1. Cu2SiSe3 (Cc): DFT (r2SCAN) cell volume V (Z = 4) 496.1 Å³, volume per atom 20.67 Å³
2. NbCsCl3 (Fd-3m): r²SCAN+rVV10 cell volume V 2504 Å³, number of atoms in the cell 80
3. TiWMoNi (F-43m): PET-OMat-S (machine-learned potential) cell volume V (Z = 4) 235.5 Å³
4. LaAuGaAl2 (Imm2): DFT (r2SCAN) cell volume V (Z = 2) 207.1 Å³
5. Zr2SrSnO6 (Amm2): DFT-PBE cell volume V 296.1 Å³, number of atoms in the cell 20
6. InPt2 (P63/mmc): r²SCAN+SOC cell volume V (Z = 2) 101.3 Å³, volume per atom 16.88 Å³
7. FePt (Pm-3m): DFT-PBE (remark: not the ground state) cell volume V (Z = 1) 28.53 Å³, volume per atom 14.27 Å³
8. VTa11N12 (R32): DFT (r2SCAN) cell volume V (hexagonal axes, 72 atoms) 763.9 Å³, volume per atom 10.61 Å³
9. InLiGe2Se6 (Cc): HSEsol cell volume V (40 atoms) 1083 Å³, volume per atom 27.07 Å³
10. TiAl3 (titanium trialuminide) (Fmmm): PET-MAD-S 1.6 (machine-learned potential) cell volume V 250.3 Å³, number of formula units Z 4
11. Cd3Mg5S8 (P3m1): PET-MAD-S 1.6 (machine-learned potential) cell volume V 379.0 Å³, number of formula units Z 1, volume per atom 23.69 Å³
12. HfSnO4 (Pmn21): DFT-PBEsol cell volume V (Z = 2) 148.1 Å³
13. Sr4Te3O (Pm-3m): DFT (LDA) cell volume V (8 atoms) 250.4 Å³
14. PdCaO3 (P63mc): DFT (r2SCAN) cell volume V 134.3 Å³, number of formula units Z 2
15. Mo3PbO8 (Immm): DFT-PBEsol (remark: doubtful) cell volume V (Z = 2) 295.6 Å³, volume per atom 12.32 Å³
16. La3CuN (P4/mmm): PET-OMat-S (machine-learned potential) cell volume V 118.0 Å³, number of formula units Z 1, volume per atom 23.61 Å³